DFT results

In3Ga3STe5, neutral Te antisite on the S site (TeS) in a sheet, 60-atom cell, from the pure elements by r2SCAN-L (remark: doubtful: it includes the strain energy of another functional's geometry) -> formation energy 0.33 eV
intermetallic Au7Ag5 (C2/m), neutral vacant Ag site (VAg) (next to 2 Ag and 10 Au), 36-atom cell, Au-rich by PBEsol -> formation energy 0.77 eV